We ran r²SCAN with spin–orbit coupling on electrons in sulvanite Cu₃VS₄ (remark: The undoped crystal's own electrons and holes change the coefficient by 10 μV/K or more up to 10¹⁹ per cm³ at 900 K, and the second set's often at heavier doping and lower temperature too. Those values hang on the gap, and on giving electrons and holes the same relaxation time. r2SCAN usually makes a gap too narrow. HSE06 gives these bands a gap of 2.01 eV) and found that its maximum S²σ/τ at 300 K is 15 ×10¹⁰ W/(m K² s), its maximum S²σ/τ at 600 K is 24 ×10¹⁰ W/(m K² s) and its maximum S²σ/τ at 900 K is 27 ×10¹⁰ W/(m K² s).

We ran DFT (PBEsol) on the (110) surface of Ir4 Sc1 Y3 (P4/mmm) (9.3 Å film) and found that its mean density of states in a window of roughly ±0.2 eV centred on EF is 0.756 states/eV per atom.

We ran HSE06 with spin–orbit coupling on holes in Cs1 Lu1 S2 (R3̄m) and found that its maximum S²σ/τ at 300 K is 6.8 ×10¹⁰ W/(m K² s), its maximum S²σ/τ at 600 K is 22 ×10¹⁰ W/(m K² s) and its maximum S²σ/τ at 900 K is 42 ×10¹⁰ W/(m K² s).

When TaNiAl (Amm2) is calculated with DFT (r2SCAN), the bandgap calculated with spin–orbit coupling (SOC) is 0.00 eV.

When Hf1 N6 Ta2 V3 (P6̄m2) is calculated with DFT (r2SCAN), the ρ(300 K) is 35.9 μΩ cm.

When electrons in Cd1 F6 Pd1 (R3̄) is calculated with r²SCAN with spin–orbit coupling, the thermoelectric power at 600 K and a carrier density of 1e+18 cm⁻³ is -826 μV K⁻¹, the thermoelectric power at 600 K and a carrier density of 1e+19 cm⁻³ is -627 μV K⁻¹, the thermoelectric power at 600 K and a carrier density of 1e+20 cm⁻³ is -429 μV K⁻¹ and the thermoelectric power at 600 K and a carrier density of 1e+21 cm⁻³ is -231 μV K⁻¹.

When CrTaO4 (Cmmm) is calculated with r²SCAN+U, the electric field gradient (EFG) Vzz at chromium nuclei is 2.37 ×10²¹ V/m², the ηQ(Cr) is 0.87, the absolute value of eQV_zz/h at the chromium nucleus is 8.58 MHz, the highest ν_NQR(Cr) is 4.80 MHz, the electric field gradient (EFG) Vzz at tantalum nuclei is -23.1 ×10²¹ V/m² and the ηQ(Ta) is 0.98.

We ran AMSET (on r²SCAN's bands) on Ag2 Ga1 In1 Se2 Te2 (C2) and found that its electron mobility in the cell is 1136.9 cm²/(V s) and its hole mobility in the cell is 56.6 cm²/(V s).

We ran DFT (r2SCAN) on B3 Ir1 W3 (Cmcm) and found that its density of states at the Fermi level with spin-orbit coupling is 0.43 per eV per atom and its cohesive energy per atom with spin-orbit coupling (SOC) is 7.13 eV per atom.

We ran DFT (r2SCAN) on ilmenite-type lithium niobate and found that its average on-site force constant of Li is 31 N/m, its average on-site force constant of Nb is 564 N/m and its average on-site force constant of O is 224 N/m.

When Fe8 Mo3 Ta1 (P3m1) is calculated with r²SCAN with spin–orbit coupling, the μ₀M_spin is 1.54 T.

When a R3̄m Bi₂Te₂Se (0001)/I4̄2d CuPN₂ (100) junction is calculated with r²SCAN+rVV10, the shortest nearest-neighbour distance across the interface is 2.58 angstrom.

When Cr1 O6 Pt1 Rh1 (P3̄1c) is calculated with DFT (r2SCAN), the mean Bader atomic volume of platinum is 11.9 Å^3, the mean Bader atomic volume of chromium is 6.7 Å^3, the mean Bader atomic volume of rhodium is 11.0 Å^3 and the mean Bader atomic volume of oxygen is 10.1 Å^3.

When Ba1 Ho1 Li1 Te3 (Cmcm) is calculated with r²SCAN+rVV10 shifted to the HSE06 gap (remark: 4f levels left out), the calculated absorption edge offset above Eg is 0.65 eV, the energy at which direct absorption first reaches 10 per micrometre is 3.05 eV, the coefficient of direct absorption for 589 nm light is 0.095 per μm and the photovoltaic efficiency limit of a 0.5 μm film from direct optical transitions is 12.8 %.

When holes in SrC2-II (C2/c) is calculated with r²SCAN with spin–orbit coupling, the thermoelectric power at 600 K and a carrier density of 1e+18 cm⁻³ is 838 μV K⁻¹, the thermoelectric power at 600 K and a carrier density of 1e+19 cm⁻³ is 640 μV K⁻¹, the thermoelectric power at 600 K and a carrier density of 1e+20 cm⁻³ is 442 μV K⁻¹ and the thermoelectric power at 600 K and a carrier density of 1e+21 cm⁻³ is 248 μV K⁻¹.

When Ba1 Pt5 Si12 (C2/m) is calculated with DFT (r2SCAN), the electric field gradient (EFG) Vzz at barium nuclei is 5.40 ×10²¹ V/m², the ηQ(Ba) is 0.07, the absolute value of eQV_zz/h at the barium nucleus is 30.8 MHz and the highest ν_NQR(Ba) is 15.4 MHz.